First-principles data

Task: estimate the HSE06 with spin–orbit coupling result for electrons in SiS2 (P21/c).
Answer: Seebeck coefficient at 600 K and a carrier concentration of 1e+18 cm⁻³ -563 uV/K, Seebeck coefficient at 600 K and a carrier concentration of 1e+19 cm⁻³ -369 uV/K, Seebeck coefficient at 600 K and a carrier concentration of 1e+20 cm⁻³ -206 uV/K and Seebeck coefficient at 600 K and a carrier concentration of 1e+21 cm⁻³ -108 uV/K

Task: estimate the DFT-r2SCAN result for orthorhombic Zn2PtIr2MgY3 (Amm2).
Answer: mean atoms-in-molecules (AIM) basin volume for Y 15.0 Å^3, mean atoms-in-molecules (AIM) basin volume for Mg 6.5 Å^3, mean atoms-in-molecules (AIM) basin volume for Ir 31.2 Å^3, mean atoms-in-molecules (AIM) basin volume for Pt 29.9 Å^3 and mean atoms-in-molecules (AIM) basin volume for Zn 16.1 Å^3

Q: What does DFT-r2SCAN give for hexagonal scandium arsenide Sc7As3 (P63mc)?
A: The N(EF) is 0.47 per eV per atom.

Task: estimate the r²SCAN+rVV10 result for P-3m1 PtSe2(0001) on 6H SiC(10-10).
Answer: d_min (film–substrate) 1.99 Å

Q: What does DFT-r2SCAN give for hexagonal Dy-Os-Zn-Al compound Dy3Os4Zn5Al7 (P63/mmc) (remark: 4f moments left out)?
A: The net spin moment is 0.00 Bohr magnetons per atom.

Task: estimate the r²SCAN+rVV10 result for tetragonal Ta-Co compound Ta8Co (I4/mmm) (-2% biaxial strain in the (001) plane).
Answer: volume per atom 16.6 A^3/atom

Task: estimate the DFT-r2SCAN result for orthorhombic vanadium nickel silicide VNi5Si3 (Pnma).
Answer: compression modulus 194 GPa

Task: estimate the DFT-r2SCAN result for hexagonal LaP3O9·3H2O (P-6).
Answer: C11 63.8 GPa, C12 9.1 GPa, C13 40.7 GPa, C33 145 GPa and C44 13.1 GPa

Q: What does DFT-HSE06 give for a neutral zinc antisite on the magnesium site (site 2 of 2) in monoclinic Zn4Mg2S5Se (Cm) (36-atom cell, from the pure elements)?
A: The formation energy is 1.22 eV.

Task: estimate the DFT-PBEsol result for tetragonal Mn3Ca2As2O2 (I-4m2).
Answer: compression modulus 71 GPa

Q: What does r²SCAN+rVV10 give for monoclinic cesium rubidium potassium iodide Cs3Rb2KI6 (C2/m)?
A: The ΔHf is -1.73 eV atom⁻¹.

Task: estimate the r²SCAN+rVV10 result for triclinic C32H32N6O2 (P-1).
Answer: b-axis hole mass mh,b 21 m₀

Q: What does r²SCAN+rVV10 give for rhombohedral MgAsSe3 (R-3)?
A: The electron effective mass m* is 0.63 m₀.

Q: What does r²SCAN+rVV10 give for rhombohedral mercury gallium selenide HgGa2Se2 (R-3m)?
A: The calculated smallest valence-to-conduction band separation at the same k-point is 1.48 eV and the calculated band gap with SOC is 1.36 eV.

Q: What does DFT-HSE06 give for monoclinic potassium neptunium sulfide KNp2S4 (P2/m)?
A: The calculated smallest valence-to-conduction band separation at the same k-point is 1.04 eV.

Task: estimate the r²SCAN with spin–orbit coupling result for holes in rhombohedral Ge4Te3Se (R3m) (remark: The undoped crystal's own electrons and holes change the coefficient by 10 μV/K or more up to 10¹⁹ per cm³ at 600 K and up to 10²⁰ at 900 K, and the second set's often at heavier doping and lower temperature too. Those values hang on the gap, and on giving electrons and holes the same relaxation time. r2SCAN usually makes a gap too narrow. HSE06 gives these bands a gap of 0.42 eV).
Answer: Seebeck coefficient at 600 K and a carrier concentration of 1e+18 cm⁻³ 186 uV/K, Seebeck coefficient at 600 K and a carrier concentration of 1e+19 cm⁻³ 343 uV/K, Seebeck coefficient at 600 K and a carrier concentration of 1e+20 cm⁻³ 216 uV/K and Seebeck coefficient at 600 K and a carrier concentration of 1e+21 cm⁻³ 64 uV/K